Simulation summary

Crystal, Symmetry, Method, Remark, Net moment [μB per formula unit]
hexagonal BaNaP, #189, LAK, -, 0.00
tetragonal CuGd2O4, #139, HSE06 hybrid DFT, in its own antiferromagnetic order, 0.00
monoclinic V2MnAg2Se6, #12, r2SCAN meta-GGA, -, 7.00
SrAl2Cl8, C2/c, r2SCAN+rVV10, -, 0.00
monoclinic SnRh4Sb3, #6, r2SCAN meta-GGA, -, 0.00
trigonal HgPtCs2, #164, r2SCAN+rVV10, -, 0.00
WMoO6, P-1, r2SCAN+U, -, 0.00
monoclinic SnIn4Co2Zr4, #10, r2SCAN meta-GGA, -, 0.00
hexagonal PtRb2H6, #186, r2SCAN meta-GGA, -, 0.00
orthorhombic Ni2La3Si3, #63, r2SCAN meta-GGA, -, 0.00
CaCoF6, R-3, r2SCAN+U, -, 1.00
trigonal PtY2P2S, #147, r2SCAN+rVV10, -, 0.00
Cu4Au2O7, C2, r2SCANh, -, 0.00
trigonal GaFe2, #164, DFT-LDA, -, 4.06
trigonal BiPb2Au3, #156, r2SCAN meta-GGA, -, 0.00
Al19VTe10S20, P1, r2SCAN+rVV10, the magnetic order is undecided, 2.0
L10 NiFe, P4/mmm, r2SCAN meta-GGA, -, 3.52
tetragonal In6AuPd4, #123, DFT (PBE), -, 0.00
MoN, Cmc21, r2SCAN meta-GGA, -, 0.00
monoclinic Ag2LaTl2Te4, #12, r2SCAN+rVV10, -, 0.00
tetragonal Cu2PtMn, #123, r2SCAN meta-GGA, -, 4.7
hexagonal Al4GaMo, #182, r2SCAN meta-GGA, -, 0.00
cubic ZnFe5O8, #216, DFT (PBEsol), not the ground state, 8.00
monoclinic MoB2O6, #5, HSE06 hybrid DFT, -, 0.00
orthorhombic Zn3Ag, #62, r2SCAN meta-GGA, -, 0.00
orthorhombic TiNiLiO4, #74, r2SCAN+U, -, 1.00
cubic Ir2Al2Ba3O12, #224, r2SCAN meta-GGA, -, 0.00
orthorhombic Fe2WB4, #71, r2SCAN meta-GGA, -, 0.00
hexagonal Ni3Sb, #194, r2SCAN meta-GGA, -, 0.00
rhombohedral NiIr2FeTi4, #166, RPBE, -, 0.38
orthorhombic InK2RbAs2, #72, r2SCAN+rVV10, -, 0.00
tetragonal Ni4PdMn3, #139, DFT (PBEsol), another spin order may be lower, 5.22